{"formula": "K2NiVCl6", "sg": "R-3, no. 148", "xc": "r2SCAN+U", "max. atomic moment [μ_B]": 2.55, "magnetization [T]": 0.25, "energetic preference for ferromagnetism over the lowest-lying alternative ordering [meV per magnetic atom]": 6}
{"formula": "Cs6AuSbTe", "sg": "P-6", "xc": "r2SCAN+rVV10", "crystallographic density Dx [g/cc]": 4.62, "energy above the convex hull of competing phases [meV atom⁻¹]": 77, "crystal binding energy relative to isolated atoms [eV/atom]": 2.20}
{"formula": "CoSbS", "sg": "P2_13, no. 198", "case": "(001) facet, 11.5 Å film", "xc": "LDA", "remark": "doubtful: it includes the strain energy of another functional's geometry", "surface energy [J/m2]": 1.32}
{"formula": "Ni4SiP7", "sg": "P1, no. 1", "xc": "r2SCAN", "remark": "the magnetic order is undecided", "magnetic moment per atom [μB per atom]": 0.07}
{"formula": "SiS2", "sg": "P2_1/c, no. 14", "xc": "HSE06", "calculated smallest direct gap [eV]": 4.29}
{"formula": "InGa2Al2N5", "sg": "Cm, no. 8", "case": "C dopant on a N site (site 5 of 5), 10% C", "xc": "optB88-vdW", "remark": "doubtful: the moment doesn't fit the electron count, so bands are partly filled on this k-mesh", "net spin magnetic moment per cell [μ_B]": 0.824, "maximum local spin moment [μ_B]": 0.201}
{"formula": "Co3Rh", "sg": "P63/mmc", "xc": "PBE", "crystallographic density Dx [g/cc]": 9.78, "energy above the convex hull of competing phases [meV atom⁻¹]": 16, "crystal binding energy relative to isolated atoms [eV/atom]": 5.18, "DOS(EF) [per eV per atom]": 0.95}
{"formula": "K2LaScNb4O12", "sg": "I4/mmm, no. 139", "xc": "PBE", "formation enthalpy [eV/atom]": -2.59}
{"formula": "NbRh3", "sg": "Pm-3m", "xc": "PBEsol", "near-Fermi-level density of states (DOS, window half-width ≈ 0.2 eV) [states/eV per atom]": 0.551, "average electron speed at the Fermi level [10⁵ m/s]": 5.359, "direction-averaged ωp [eV]": 5.687, "product of resistivity and electron mean free path, averaged over directions [10⁻¹⁶ Ω m²]": 9.385}
{"formula": "TeBr2Cl2", "sg": "P2/c", "xc": "r2SCAN+rVV10 with independent particles and HSE06's gap", "high-frequency dielectric constant ε∞ in the independent-particle approximation": 5.28, "Abbe number Vd": 7.8, "variation of the optical absorption onset with polarisation [eV]": 0.36, "theoretical maximum solar cell efficiency for a film 500 nm thick [%]": 3.1, "α(589 nm) [per μm]": 0.00}
{"formula": "+0.6%-strained InP with beryllium doping of 5×10¹³ cm⁻³", "xc": "VASP (r2SCAN)", "remark": "the next with an even envelope", "next-level splitting [meV]": 25.7}
{"formula": "NaAs3", "sg": "R-3m, no. 166", "xc": "r2SCAN", "remark": "doubtful: it includes the strain energy of another functional's geometry", "formation enthalpy [eV/atom]": 0.27}